DFT results

## LaLu(BO$_3$)$_2$ (P2$_1$/m, #11)
r²SCAN+U ΔSCF, scaled to measurement results
remark: in a strongly distorted host
est. first 4f-to-5d transition energy of Ce(III) in absorption: 3.92 eV

## LiGd$_2$SiB$_3$O$_{10}$ (Pc, #7)
r²SCAN+U ΔSCF, scaled to measurement results
est. first 4f-to-5d transition energy of Ce(III) in absorption: 3.41 eV

## SrCaSiO$_4$ (P2$_1$/c, #14)
r²SCAN+U ΔSCF, scaled to measurement results
est. first 4f-to-5d transition energy of Ce(III) in absorption: 3.91 eV

## GdLuScH3O3 (Imm2)
r²SCAN+U ΔSCF, scaled to measurement results
est. first 4f-to-5d transition energy of Ce(III) in absorption: 1.98 eV